DFT results

| crystal | symmetry | functional | result |
|---|---|---|---|
| Na2CoRhO4 | P-3m1, trigonal | r2SCAN+U | unit cell volume (8 atoms) 81.04 Å³ |
| PbFCl-type SrFCl | - | DFT-LDA | conventional cell volume (6 atoms) 110.1 Å³ |
| Cs2UBr6 | Fm-3m | PET-OMat-S (machine-learned potential) | unit cell volume 1503 Å³; number of formula units Z 4; volume per atom 41.76 Å³ |
| double perovskite Rb2NaInF6 | - | WC | volume of the unit cell 661.1 Å³; number of formula units Z 4; volume per atom 16.53 Å³ |
| TiMo3 | Fm-3m, cubic | r2SCAN+D3(BJ)-ATM | cell volume 247.0 Å³; number of formula units Z 4 |
| SrBaHf2O6 | P4/mmm, tetragonal | DFT (PBE) | cell volume (10 atoms) 145.0 Å³ |
| zinc blende GaAs | F-43m, cubic | r2SCAN meta-GGA | volume of the unit cell 182.1 Å³; number of formula units Z 4; volume per atom 22.76 Å³ |
| Ni4Pd5 | Immm, orthorhombic | r2SCAN+rVV10 | unit cell volume 235.4 Å³; number of atoms in the cell 18 |
| Na4Li7Cu3SnTe9 | C222_1, orthorhombic | HSEsol | unit-cell volume 2334 Å³; number of formula units Z 4; volume per atom 24.31 Å³ |
| KMgTlF4 | I4mm | DFT-LDA | unit cell volume 201.9 Å³; number of atoms in the cell 14 |
| B2Al5P2As5 | R3m, rhombohedral | DFT (PBE) | unit cell volume (hexagonal axes, Z = 3) 843.5 Å³ |
| Zn2SnSiO6 | R3 | DFT (PBE) | unit cell volume (hexagonal axes) 317.9 Å³; number of formula units Z 3 |